Crystal  Symmetry  Case  Functional  Remark  Highest phonon wavenumber at q = 0 (without LO–TO splitting) [cm^-1]
SOI2  #11  -  r2SCAN+D3(BJ)  without LO-TO splitting  1188
Ca3As2P  #189  -0.75% uniaxial strain along [0001]  DFT-PBEsol  without LO-TO splitting  396
ZnHfNbC  #10  -  DFT-PBEsol  without LO-TO splitting  656
Ge4Sn2S4TeSe  #8  -0.5% biaxial strain in the (001) plane  DFT-PBEsol  without LO-TO splitting  247
Y2ZnGeN4  #82  on the lattice of Sc2ZnGeN4  DFT-HSE06  without LO-TO splitting  802
LaCrF6  #225  -  r2SCAN+U  has imaginary modes; without LO-TO splitting  623
Cd5STe4  #82  +1.12% shear strain between [001] and [110]  DFT-r2SCAN  without LO-TO splitting  252
AlBN2  #8  +0.75% biaxial strain in the (001) plane  r2SCAN+rVV10  without LO-TO splitting  1128